Computed values

PBEsol+DMFT run on W5TiN6 (P3m1) finished: electronic specific heat coefficient = 12.36 mJ/(mol K²)
r²SCAN run on CuGa5Se8 (P-42m) finished: heat capacity at 50 K and constant volume = 116 J/(mol K), heat capacity at 100 K and constant volume = 228 J/(mol K), heat capacity at 200 K and constant volume = 308 J/(mol K), heat capacity at 298 K and constant volume = 330 J/(mol K), heat capacity at 600 K and constant volume = 344 J/(mol K), heat capacity at 1000 K and constant volume = 347 J/(mol K)
r²SCAN run on RuZnSi4 (I4/mcm) finished: energy above the hull (EAH) = 135 meV/atom, cohesive energy = 4.55 eV per atom, total density of states (TDOS) at E_F = 0.07 per eV per atom, unrenormalised electronic heat capacity coefficient = 0.96 mJ/(mol K²), ρ = 5.34 g/cm3
r²SCAN run on Y4RhPd3 (Pmm2) finished: energy above the hull (EAH) = 11 meV/atom, cohesive energy = 5.18 eV per atom, total density of states (TDOS) at E_F = 0.64 per eV per atom, unrenormalised electronic heat capacity coefficient = 12.16 mJ/(mol K²), ρ = 7.35 g/cm3
PBEsol+DMFT run on Co2Ga2Ge (P-3m1), +2% biaxial strain in the (0001) plane finished: electronic specific heat coefficient = 10.845 mJ/(mol K²)
r²SCAN run on Mg4In5Sn (P4/mmm) finished: energy above the hull (EAH) = 70 meV/atom, cohesive energy = 2.29 eV per atom, total density of states (TDOS) at E_F = 0.42 per eV per atom, unrenormalised electronic heat capacity coefficient = 10.0 mJ/(mol K²), ρ = 5.57 g/cm3, formation energy per atom including spin-orbit coupling = -0.077 eV per atom
r²SCAN run on Cu2Al2TeS3 (C2) finished: S_vib(50 K) = 26.4 J/(mol K), S_vib(100 K) = 78.4 J/(mol K), S_vib(200 K) = 168.8 J/(mol K), S_vib(298 K) = 236.0 J/(mol K), S_vib(600 K) = 367.2 J/(mol K), S_vib(1000 K) = 467.2 J/(mol K)
r²SCAN+U run on Sr3LaBiCu2HgO10 (P1) finished: energy above the hull (EAH) = 14 meV/atom, total density of states (TDOS) at E_F = 0.10 per eV per atom, unrenormalised electronic heat capacity coefficient = 4.5 mJ/(mol K²), ρ = 7.15 g/cm3, formation energy per atom including spin-orbit coupling = -2.063 eV per atom
r²SCAN run on RhZnGa2 (Cmcm) finished: energy above the hull (EAH) = 53 meV/atom, cohesive energy = 3.54 eV per atom, total density of states (TDOS) at E_F = 0.42 per eV per atom, unrenormalised electronic heat capacity coefficient = 4.00 mJ/(mol K²), ρ = 8.53 g/cm3
PBEsol+DMFT run on CoPd2In2 (P3m1) finished: electronic specific heat coefficient = 25.100 mJ/(mol K²)
PBEsol+DMFT run on Mg2RhNiSb2 (0 1 0) surface (Ibam), 12.4 Å thick film finished: electronic specific heat coefficient = 13.404 mJ/(mol K²)
r²SCAN run on Sc3Mg2Pt3 (P63/mcm) finished: energy above the hull (EAH) = 0.0 meV/atom, cohesive energy = 5.11 eV per atom, total density of states (TDOS) at E_F = 0.68 per eV per atom, unrenormalised electronic heat capacity coefficient = 12.80 mJ/(mol K²), ρ = 8.44 g/cm3, formation energy per atom including spin-orbit coupling = -1.030 eV per atom
r²SCAN run on CoNiSn6 (C2/m) finished: energy above the hull (EAH) = 93 meV/atom, cohesive energy = 3.58 eV per atom, total density of states (TDOS) at E_F = 0.33 per eV per atom, unrenormalised electronic heat capacity coefficient = 6.32 mJ/(mol K²), ρ = 7.81 g/cm3, formation energy per atom including spin-orbit coupling = 0.044 eV per atom
r²SCAN run on Mo4Fe2C (Fd-3m) finished: energy above the hull (EAH) = 83 meV/atom, cohesive energy = 5.61 eV per atom, total density of states (TDOS) at E_F = 0.66 per eV per atom, unrenormalised electronic heat capacity coefficient = 10.92 mJ/(mol K²), ρ = 9.24 g/cm3
r²SCAN run on SrCa2Au3 (Cmmm) finished: energy above the hull (EAH) = 56 meV/atom, cohesive energy = 3.49 eV per atom, total density of states (TDOS) at E_F = 0.67 per eV per atom, unrenormalised electronic heat capacity coefficient = 9.42 mJ/(mol K²), ρ = 8.47 g/cm3, formation energy per atom including spin-orbit coupling = -0.789 eV per atom
r²SCAN run on YGaAl2 (P4/mmm) finished: energy above the hull (EAH) = 61 meV/atom, cohesive energy = 4.00 eV per atom, total density of states (TDOS) at E_F = 0.35 per eV per atom, unrenormalised electronic heat capacity coefficient = 3.32 mJ/(mol K²), ρ = 4.64 g/cm3
r²SCAN run on Y5W2C7 (Cmmm) finished: energy above the hull (EAH) = 0.0 meV/atom, cohesive energy = 6.90 eV per atom, total density of states (TDOS) at E_F = 0.17 per eV per atom, unrenormalised electronic heat capacity coefficient = 5.6 mJ/(mol K²), ρ = 7.30 g/cm3, formation energy per atom including spin-orbit coupling = -0.475 eV per atom
PBEsol+DMFT run on ScTiV2P2 (I4mm) finished: electronic specific heat coefficient = 6.594 mJ/(mol K²)
r²SCAN+rVV10 run on amorphous C0.51Si0.4N0.09 (mass density 2.881 g cm⁻³) (remark: a learned potential made the glass) finished: vibrational entropy at 300 K = 1.133 k_B per atom, ZPVE = 112 meV/atom
r²SCAN run on Sc5PdCu4 (P4/mmm) finished: energy above the hull (EAH) = 2 meV/atom, cohesive energy = 4.38 eV per atom, total density of states (TDOS) at E_F = 0.62 per eV per atom, unrenormalised electronic heat capacity coefficient = 14.7 mJ/(mol K²), ρ = 5.67 g/cm3
r²SCAN run on MoRu4Al3 (P4/mmm) finished: energy above the hull (EAH) = 0.0 meV/atom, cohesive energy = 5.83 eV per atom, total density of states (TDOS) at E_F = 0.32 per eV per atom, unrenormalised electronic heat capacity coefficient = 6.08 mJ/(mol K²), ρ = 8.84 g/cm3
r²SCAN+rVV10 run on amorphous AlHfOxNy (Al:Hf = 82:18, O:N = 52:48) (remark: a learned potential made the glass) finished: vibrational entropy at 300 K = 1.71 k_B per atom, ZPVE = 87.8 meV/atom
r²SCAN run on BaNbS3 (P63/mmc) finished: energy above the hull (EAH) = 18 meV/atom, cohesive energy = 5.21 eV per atom, total density of states (TDOS) at E_F = 0.27 per eV per atom, unrenormalised electronic heat capacity coefficient = 3.15 mJ/(mol K²), ρ = 4.57 g/cm3
r²SCAN run on CaGe(SO4)3 (R3c) finished: S_vib(50 K) = 20 J/(mol K), S_vib(100 K) = 73 J/(mol K), S_vib(200 K) = 182 J/(mol K), S_vib(298 K) = 277 J/(mol K), S_vib(600 K) = 498 J/(mol K), S_vib(1000 K) = 694 J/(mol K)